C17H15CuNO4 [P-1] / r2SCAN+rVV10 / nitrogen electric field gradient (V_zz): -7.34 ×10²¹ V/m² / η_Q(N): 0.12 / absolute value of the nuclear quadrupole coupling constant of nitrogen: 3.63 MHz / highest N NQR frequency: 2.83 MHz / copper electric field gradient (V_zz): -18.1 ×10²¹ V/m² / η_Q(Cu): 0.02
Cu1 Ir1 La4 [P21/m] / DFT-r2SCAN / DOS at the Fermi level (SOC included): 1.11 per eV per atom / spin-orbit-corrected cohesive energy E_coh: 4.64 eV/atom
Ca4 Pb2 Zn1 [R-3m] / N12 / cell volume per atom: 31 A^3/atom
Ba1 Ca1 Mn1 Te3 [Cmcm] / r2SCAN+rVV10 / barium electric field gradient (V_zz): -3.58 ×10²¹ V/m² / η_Q(Ba): 0.12 / absolute value of the nuclear quadrupole coupling constant of barium: 20.5 MHz / highest Ba NQR frequency: 10.3 MHz / calcium electric field gradient (V_zz): 0.163 ×10²¹ V/m² / η_Q(Ca): 0.50